Q: What does MACE-MPA-0 (machine-learned potential) give for MnFe2Pt (space group I4/mmm) (remark: not the ground state; doubtful: it relaxed to a cell whose proportions differ from the given one's by over 8%)?
A: The cell volume V (Z = 2) is 104.1 Å³.

Q: What does r²SCAN give for La$_4$Cu$_2$F (space group #139)?
A: The cell volume V (14 atoms) is 369.2 Å³.

Task: estimate the r²SCAN result for Nb$_2$Co$_7$ (space group #69).
Answer: cell volume V 439.9 Å³, number of atoms in the cell 36 and volume per atom 12.22 Å³

Q: What does PBEsol give for Ta$_2$PtPd (space group #38)?
A: The cell volume V is 129.3 Å³ and the number of formula units Z is 2.

Task: estimate the vdW-DF3-opt2 result for RhNiHg$_2$ (space group #123).
Answer: cell volume V 64.49 Å³ and number of atoms in the cell 4

Task: estimate the RPBE result for ZrC (space group #194).
Answer: cell volume V 52.94 Å³ and number of atoms in the cell 4

Task: estimate the r²SCAN result for Mg9In2Bi (space group P4/mmm).
Answer: cell volume V (12 atoms) 273.6 Å³

Q: What does r²SCAN give for wurtzite BAs (space group #186)?
A: The cell volume V (4 atoms) is 54.72 Å³.

Task: estimate the PBE result for Sm2Co5B2C2 (space group Pbam).
Answer: cell volume V (22 atoms) 245.3 Å³

Q: What does r2SCAN+U give for Li$_6$MnV$_2$O$_6$ (space group #164)?
A: The cell volume V (Z = 1) is 133.2 Å³ and the volume per atom is 8.880 Å³.

Task: estimate the PBE result for LiCoAsO4 (space group Pc).
Answer: cell volume V (Z = 2) 184.7 Å³ and volume per atom 13.19 Å³

Q: What does PBE give for Ba3MnTe4Br (space group I4/mcm)?
A: The cell volume V (Z = 4) is 1309 Å³.

Task: estimate the LDA result for TiTa$_2$NbC$_4$ (space group #65).
Answer: cell volume V 169.2 Å³ and number of formula units Z 2

Q: What does PBE give for PbGeI4 (space group C2/m)?
A: The cell volume V is 471.1 Å³ and the number of atoms in the cell is 12.

Q: What does PBEsol give for bcc Ta?
A: The cell volume V is 35.36 Å³ and the number of atoms in the cell is 2.

Task: estimate the SevenNet-0 (machine-learned potential) result for Na2TiN2 (space group P-3m1) (remark: doubtful: it relaxed to a cell whose proportions differ from the given one's by over 8%).
Answer: cell volume V (5 atoms) 82.18 Å³